First-principles data

With DFT (r2SCAN), we obtain for CaSbNO2 (I4/mcm) (remark: doubtful) a computed VBM–CBM gap of 0.16 eV.

Calculations on Mn2SnGe (Pmmn) with DFT (r2SCAN) yield a computed VBM–CBM gap of 0.00 eV.

With HSEsol, we obtain for BaAl2ZrO6 (P4/mmm) a computed VBM–CBM gap of 3.01 eV.

Calculations on NaSrCuS2 (P2/c) with hybrid DFT (HSE06) yield a computed VBM–CBM gap of 3.40 eV.

Calculations on thallium(I) arsenate (Tl3AsO4) (P63) with DFT (r2SCAN) yield a computed VBM–CBM gap of 2.88 eV.

Calculations on RbUO2(NO3)3 (R-3c) with hybrid DFT (HSE06) yield a computed VBM–CBM gap of 4.93 eV.

With hybrid DFT (HSE06), we obtain for Ce6PaO12 (R-3) a computed VBM–CBM gap of 0.00 eV.

Calculations on NaLiBr2 (I-42d) with hybrid DFT (HSE06) yield a computed VBM–CBM gap of 5.64 eV.

Calculations on CoAg5 (Cmmm) with HSEsol (remark: not the ground state) yield a computed VBM–CBM gap of 0.00 eV.

With HISS, we obtain for Ni2CuAl4 (R-3m) a computed VBM–CBM gap of 0.00 eV.

Calculations on InGa2N3 (Cc) with hybrid DFT (HSE06) yield a computed VBM–CBM gap of 2.16 eV.

With hybrid DFT (HSE06), we obtain for CuZnAs (P63mc) (-1.5% biaxial strain in the (11-20) plane) (remark: doubtful) a computed VBM–CBM gap of 0.31 eV.